FeTa<sub>3</sub>N<sub>6</sub> (iron tantalum nitride) in Pnma was studied in r2SCAN meta-GGA, where its net moment equals 0.00 μB/formula unit. Within HSE06 hybrid DFT, intermetallic Zr<sub>3</sub>Co<sub>3</sub>Zn<sub>2</sub>Hg in Amm2 (remark: another spin order may be lower) is found to have a magnetic moment of 3.54 μB/formula unit. EuMn<sub>2</sub>P<sub>2</sub> (europium manganese phosphide) in P-3m1 was studied in DFT (PBEsol) (remark: other calculations of this phase find no net moment), where its total spin moment per formula unit equals 10.34 μB. Within r2SCAN+rVV10, intermetallic GaSnBi in Pnma is found to have a magnetic moment per formula unit of 0.00 μB. Within r2SCAN meta-GGA, La<sub>3</sub>Ga<sub>3</sub>V<sub>2</sub>O<sub>12</sub> (lanthanum gallium vanadium oxide) in Ia-3d (remark: the magnetic order is undecided) is found to have a magnetic moment of 0.00 μB per formula unit. Within PBEsol+SOC, stannite SnCoAg<sub>2</sub>S<sub>4</sub> is found to have a net magnetic moment per formula unit of 0.00 μB. intermetallic SmRh<sub>2</sub>InBi in I4mm was studied in DFT-LDA (remark: another spin order may be lower), where its net moment equals 5.94 μB per formula unit. Within DFT (PBE), intermetallic CoCu in P-6m2 is found to have a net magnetic moment of 1.54 μB/formula unit. Within r2SCAN meta-GGA, Ca2GaSnN3 in Cmc21 is found to have a total spin moment of 0.00 μB per formula unit. Within r2SCAN meta-GGA, SrNbWTe5 in P-1 is found to have a magnetic moment of 0.00 μB/formula unit. Mg<sub>3</sub>ZnO<sub>4</sub> (magnesium zinc oxide) in P4/mmm was studied in r2SCAN meta-GGA, where its magnetic moment equals 0.00 μB per formula unit. CoNiSi (cobalt nickel silicide) in F-43m was studied in r2SCAN meta-GGA (remark: another spin order may be lower), where its magnetic moment equals 1.90 μB per formula unit.